Crystal & Space group & Functional & Result \\
\hline
CrNi7 & P-6m2 & r2SCAN & E above hull 58 meV/atom; cohesive energy E$_{c}$ 4.45 eV atom⁻¹; DOS at the Fermi level 1.33 per eV per atom; γ$_{band}$ 25.12 mJ/(mol K²); theoretical density 8.85 g/cm3 \\
GeLa$_{2}$P$_{3}$Pd$_{4}$ & P$\bar{4}$m2 & r2SCAN & E above hull 50 meV/atom; cohesive energy E$_{c}$ 4.86 eV atom⁻¹; DOS at the Fermi level 0.37 per eV per atom; γ$_{band}$ 8.7 mJ/(mol K²); theoretical density 7.88 g/cm3 \\
AuBPd$_{3}$Y & P6/mmm & r2SCAN & E above hull 16 meV/atom; cohesive energy E$_{c}$ 4.99 eV atom⁻¹; DOS at the Fermi level 0.37 per eV per atom; γ$_{band}$ 5.28 mJ/(mol K²); theoretical density 10.46 g/cm3; energy of formation including the spin-orbit interaction -0.654 eV atom⁻¹ \\
Ca$_{2}$InLaSe$_{4}$ & P2/m & r2SCAN+rVV10 & E above hull 117 meV/atom; cohesive energy E$_{c}$ 4.63 eV atom⁻¹; DOS at the Fermi level 0.04 per eV per atom; γ$_{band}$ 0.64 mJ/(mol K²); theoretical density 4.79 g/cm3 \\
Hf2CoCu & P4/mmm & r2SCAN & E above hull 49 meV/atom; cohesive energy E$_{c}$ 5.58 eV atom⁻¹; DOS at the Fermi level 0.61 per eV per atom; γ$_{band}$ 5.76 mJ/(mol K²); theoretical density 12.18 g/cm3; energy of formation including the spin-orbit interaction -0.252 eV atom⁻¹ \\
ordered LaNi$_{2}$Sn$_{0.5}$Ge$_{1.5}$ & P$\bar{4}$m2 & r2SCAN & E above hull 16 meV/atom; cohesive energy E$_{c}$ 4.79 eV atom⁻¹; DOS at the Fermi level 0.65 per eV per atom; γ$_{band}$ 7.70 mJ/(mol K²); theoretical density 7.91 g/cm3; energy of formation including the spin-orbit interaction -0.656 eV atom⁻¹ \\
Ru$_{3}$Ta & P6$_{3}$/mmc & r2SCAN & E above hull 76 meV/atom; cohesive energy E$_{c}$ 6.90 eV atom⁻¹; DOS at the Fermi level 1.21 per eV per atom; γ$_{band}$ 11.44 mJ/(mol K²); theoretical density 13.84 g/cm3; energy of formation including the spin-orbit interaction -0.197 eV atom⁻¹ \\
AgAlCaLa & F$\bar{4}$3m & r2SCAN & E above hull 73 meV/atom; cohesive energy E$_{c}$ 3.43 eV atom⁻¹; DOS at the Fermi level 0.71 per eV per atom; γ$_{band}$ 6.72 mJ/(mol K²); theoretical density 4.85 g/cm3 \\
Ir$_{2}$La$_{2}$Y$_{3}$ & C2/m & r2SCAN & E above hull 29 meV/atom; cohesive energy E$_{c}$ 5.55 eV atom⁻¹; DOS at the Fermi level 0.97 per eV per atom; γ$_{band}$ 16.03 mJ/(mol K²); theoretical density 7.74 g/cm3; energy of formation including the spin-orbit interaction -0.611 eV atom⁻¹ \\
Cu$_{3}$P$_{2}$Y & P$\bar{3}$m1 & r2SCAN & E above hull 54 meV/atom; cohesive energy E$_{c}$ 4.41 eV atom⁻¹; DOS at the Fermi level 0.06 per eV per atom; γ$_{band}$ 0.84 mJ/(mol K²); theoretical density 6.35 g/cm3 \\
CaGa$_{2}$NiRu & I$\bar{4}$m2 & r2SCAN & E above hull 21 meV/atom; cohesive energy E$_{c}$ 4.17 eV atom⁻¹; DOS at the Fermi level 0.25 per eV per atom; γ$_{band}$ 3.00 mJ/(mol K²); theoretical density 6.45 g/cm3 \\
Ca$_{2}$Cu$_{4}$Ni$_{3}$ & Fmmm & r2SCAN & E above hull 44 meV/atom; cohesive energy E$_{c}$ 3.82 eV atom⁻¹; DOS at the Fermi level 0.45 per eV per atom; γ$_{band}$ 9.54 mJ/(mol K²); theoretical density 6.44 g/cm3 \\
Al$_{5}$LaRh & P4/mmm & r2SCAN & E above hull 86 meV/atom; cohesive energy E$_{c}$ 4.49 eV atom⁻¹; DOS at the Fermi level 0.25 per eV per atom; γ$_{band}$ 4.20 mJ/(mol K²); theoretical density 4.63 g/cm3 \\
Ac$_{4}$Ce$_{3}$LaN$_{8}$ & R$\bar{3}$m & r2SCAN & E above hull 33 meV/atom; cohesive energy E$_{c}$ 5.71 eV atom⁻¹; DOS at the Fermi level 0.64 per eV per atom; γ$_{band}$ 24.2 mJ/(mol K²); theoretical density 8.73 g/cm3; energy of formation including the spin-orbit interaction -1.445 eV atom⁻¹ \\
La$_{2}$Pt & C2/m & r2SCAN & E above hull 42 meV/atom; cohesive energy E$_{c}$ 5.39 eV atom⁻¹; DOS at the Fermi level 0.86 per eV per atom; γ$_{band}$ 6.09 mJ/(mol K²); theoretical density 8.49 g/cm3; energy of formation including the spin-orbit interaction -0.857 eV atom⁻¹ \\
Ni9Ge2As & P4/mmm & r2SCAN & E above hull 20 meV/atom; cohesive energy E$_{c}$ 4.58 eV atom⁻¹; DOS at the Fermi level 0.37 per eV per atom; γ$_{band}$ 10.6 mJ/(mol K²); theoretical density 9.36 g/cm3 \\
La$_{2}$NiPb$_{3}$Pt$_{2}$Yb & Amm2 & r2SCAN & E above hull 4 meV/atom; cohesive energy E$_{c}$ 4.65 eV atom⁻¹; DOS at the Fermi level 0.78 per eV per atom; γ$_{band}$ 16.56 mJ/(mol K²); theoretical density 11.89 g/cm3; energy of formation including the spin-orbit interaction -0.819 eV atom⁻¹ \\
AgAu5Zn4 & P4/mmm & r2SCAN & E above hull 8 meV/atom; cohesive energy E$_{c}$ 2.78 eV atom⁻¹; DOS at the Fermi level 0.24 per eV per atom; γ$_{band}$ 5.6 mJ/(mol K²); theoretical density 14.08 g/cm3; energy of formation including the spin-orbit interaction -0.201 eV atom⁻¹ \\
NbPt$_{7}$ & C2/m & r2SCAN & E above hull 32 meV/atom; cohesive energy E$_{c}$ 6.19 eV atom⁻¹; DOS at the Fermi level 0.70 per eV per atom; γ$_{band}$ 13.12 mJ/(mol K²); theoretical density 19.57 g/cm3; energy of formation including the spin-orbit interaction -0.391 eV atom⁻¹ \\
Al$_{37}$Cu$_{2}$Fe$_{12}$ & Cm & r2SCAN & E above hull 5 meV/atom; cohesive energy E$_{c}$ 4.08 eV atom⁻¹; DOS at the Fermi level 0.29 per eV per atom; γ$_{band}$ 34.7 mJ/(mol K²); theoretical density 4.15 g/cm3 \\
RuV$_{2}$W & P4/mmm & r2SCAN & E above hull 22 meV/atom; cohesive energy E$_{c}$ 6.16 eV atom⁻¹; DOS at the Fermi level 0.47 per eV per atom; γ$_{band}$ 4.44 mJ/(mol K²); theoretical density 11.56 g/cm3; energy of formation including the spin-orbit interaction -0.253 eV atom⁻¹ \\
HfRu$_{2}$Si & Cmcm & r2SCAN & E above hull 83 meV/atom; cohesive energy E$_{c}$ 6.67 eV atom⁻¹; DOS at the Fermi level 0.57 per eV per atom; γ$_{band}$ 5.40 mJ/(mol K²); theoretical density 11.39 g/cm3; energy of formation including the spin-orbit interaction -0.763 eV atom⁻¹ \\
Cu$_{2}$NNi$_{6}$ & Fm$\bar{3}$m & r2SCAN & E above hull 18 meV/atom; cohesive energy E$_{c}$ 4.49 eV atom⁻¹; DOS at the Fermi level 0.68 per eV per atom; γ$_{band}$ 14.40 mJ/(mol K²); theoretical density 8.89 g/cm3 \\
Cl$_{5}$CuPdTl & C2/c & r2SCAN+U+rVV10 & E above hull 61 meV/atom; DOS at the Fermi level 0.18 per eV per atom; γ$_{band}$ 3.52 mJ/(mol K²); theoretical density 4.71 g/cm3; energy of formation including the spin-orbit interaction -0.748 eV atom⁻¹ \\
ZrCu9In2 & R-3m & r2SCAN & E above hull 27 meV/atom; cohesive energy E$_{c}$ 3.88 eV atom⁻¹; DOS at the Fermi level 0.48 per eV per atom; γ$_{band}$ 13.7 mJ/(mol K²); theoretical density 8.82 g/cm3 \\
Ti6MnFe5 & Cmmm & r2SCAN & E above hull 0.0 meV/atom; cohesive energy E$_{c}$ 4.77 eV atom⁻¹; DOS at the Fermi level 0.22 per eV per atom; γ$_{band}$ 6.4 mJ/(mol K²); theoretical density 6.76 g/cm3 \\
AgBa$_{3}$Sn & P2$_{1}$/m & r2SCAN & E above hull 55 meV/atom; cohesive energy E$_{c}$ 2.96 eV atom⁻¹; DOS at the Fermi level 0.43 per eV per atom; γ$_{band}$ 5.00 mJ/(mol K²); theoretical density 5.19 g/cm3; energy of formation including the spin-orbit interaction -0.514 eV atom⁻¹ \\
CFe$_{4}$Ga$_{2}$Mn$_{2}$ & P4/mmm & r2SCAN & E above hull 42 meV/atom; cohesive energy E$_{c}$ 4.36 eV atom⁻¹; DOS at the Fermi level 0.50 per eV per atom; γ$_{band}$ 10.62 mJ/(mol K²); theoretical density 7.40 g/cm3 \\
Ca2TiTaN4 & P2/m & r2SCAN & E above hull 37 meV/atom; cohesive energy E$_{c}$ 6.05 eV atom⁻¹; DOS at the Fermi level 0.23 per eV per atom; γ$_{band}$ 4.32 mJ/(mol K²); theoretical density 6.43 g/cm3; energy of formation including the spin-orbit interaction -1.556 eV atom⁻¹ \\
MnNi$_{4}$Sc & F$\bar{4}$3m & r2SCAN & E above hull 0.0 meV/atom; cohesive energy E$_{c}$ 4.69 eV atom⁻¹; DOS at the Fermi level 0.84 per eV per atom; γ$_{band}$ 11.82 mJ/(mol K²); theoretical density 7.30 g/cm3 \\
Al$_{4}$CoPtRh$_{2}$ & R$\bar{3}$m & r2SCAN & E above hull 38 meV/atom; cohesive energy E$_{c}$ 5.41 eV atom⁻¹; DOS at the Fermi level 0.22 per eV per atom; γ$_{band}$ 4.08 mJ/(mol K²); theoretical density 8.94 g/cm3; energy of formation including the spin-orbit interaction -0.949 eV atom⁻¹ \\
Ga$_{2}$Sc & I4$_{1}$/amd & r2SCAN & E above hull 60 meV/atom; cohesive energy E$_{c}$ 3.80 eV atom⁻¹; DOS at the Fermi level 0.52 per eV per atom; γ$_{band}$ 3.72 mJ/(mol K²); theoretical density 5.76 g/cm3 \\